Calculated properties

trigonal Ga2Ir2YMg (P-3m1), (0001) plane strained biaxially by +1% / HSE06 / lowest zone-center optical phonon frequency (negative if imaginary) 76.34 1/cm
tetragonal Al2GaP2Sb (I-4m2), at 2 GPa / r2SCAN / lowest zone-center optical phonon frequency (negative if imaginary) 85.37 1/cm / lattice thermal conductivity (κ_xx + κ_yy + κ_zz)/3 at 300 K 30.95 W/(m K) / κ_L perpendicular to c at 300 K 35.80 W/(m K) / mean phonon thermal conductivity κ_ph at 300 K, excluding phonon-isotope scattering 31.92 W/(m K)
monoclinic VIr2Te6 (C2/m) / r2SCAN / B_0 73 GPa
half-Heusler CoZrSb / the RPA on a second structure type (on r2SCAN's orbitals) / RPA relative energy of the PbFCl-type structure 271 meV atom⁻¹ / absolute RPA energy difference relative to the PbFCl-type structure 271 meV atom⁻¹
orthorhombic GaAl3P2As2 (Pmm2) / PBEsol / calculated direct gap E_g,dir 1.329 eV
tetragonal Zn3FeLu4 (P4/mmm) / r2SCAN+rVV10 / density of states within about 0.2 eV of the Fermi energy 0.629 states/eV per atom
monoclinic Cu5V (P2/m) / PBEsol / cell volume per atom 12 Å³/atom
Al4SiO8 (C2/m), P on Si's site / r2SCAN with HSE06 band edges / emission linewidth at 300 K for hole capture by the 0 charge state 1.02 eV